Simulation summary

With r²SCAN, we obtain for Ta on Mo's site next to a vacancy of S in 2H-MoS2 in P63/mmc a binding energy (positive if they attract) (Ta_Mo(-1) + v_S(0) → Ta_Mo–v_S(-1)) of 0.03 eV and a binding energy (positive if they attract) (Ta_Mo(-1) + v_S(-1) → Ta_Mo–v_S(-2)) of -0.49 eV.
Calculations on Ga on Si's site next to vanadium (V, which isn't a vacancy) on Si's site in 4H-SiC in P63mc with HSE yield a binding energy (positive if they attract) (Fermi level at the valence band's top) of 0.40 eV, a binding energy (positive if they attract) (Fermi level at mid-gap) of 0.14 eV, a binding energy (positive if they attract) (Fermi level at the conduction band's bottom) of -0.48 eV and a binding energy (positive if they attract) (between neutral defects) of 1.48 eV.
With HSE, we obtain for C on O's site next to Sn on In's site in bixbyite In2O3 in Ia-3 a binding energy (positive if they attract) (Fermi level at the conduction band's bottom) of 0.34 eV and a binding energy (positive if they attract) (between neutral defects) of 0.34 eV.
With PBE0, we obtain for a S–O defect pair (S_N–O_N) in AlN a binding energy (positive if they attract) (O_N(+1) + S_N(+1) → O_N–S_N(+2)) of -0.46 eV and a binding energy (positive if they attract) (O_N(-1) + S_N(+1) → O_N–S_N(0)) of 1.23 eV.